DFT results

| compound | symmetry | case | theory | remark | result |
|---|---|---|---|---|---|
| ZnInGaTe2Se2 | P1 | holes | r2SCAN+SOC | - | highest power factor over relaxation time (with a coefficient of at least 100 microvolt per K, 300 K) 6.9 ×10¹⁰ W/(m K² s) |
| DyH3 | No. 165 | free holes | r2SCAN+SOC | The undoped crystal's own electrons and holes change the coefficient by 10 μV/K or more up to 10¹⁹ per cm³ at 300 K, up to 10¹⁹ at 600 K and up to 10²⁰ at 900 K, and the second set's often at heavier doping and lower temperature too. Those values hang on the gap, and on giving electrons and holes the same relaxation time. r2SCAN can close a real gap. In the DFT code and without spin-orbit coupling, HSE06 gives these bands a gap of 0.22 eV | highest power factor over relaxation time (with a coefficient of at least 100 microvolt per K, 600 K) 5.3 ×10¹⁰ W/(m K² s); highest power factor over relaxation time (with a coefficient of at least 100 microvolt per K, 900 K) 11 ×10¹⁰ W/(m K² s) |
| ScAlWO6 | No. 163 | free holes | r2SCAN+SOC | - | highest power factor over relaxation time (300 K) 23 ×10¹⁰ W/(m K² s); highest power factor over relaxation time (600 K) 40 ×10¹⁰ W/(m K² s); highest power factor over relaxation time (900 K) 43 ×10¹⁰ W/(m K² s) |
| CsSb(PO4)2 | P-3 | electrons | HSE06+SOC | - | highest power factor over relaxation time (300 K) 3.9 ×10¹⁰ W/(m K² s); highest power factor over relaxation time (600 K) 8.3 ×10¹⁰ W/(m K² s); highest power factor over relaxation time (900 K) 10 ×10¹⁰ W/(m K² s) |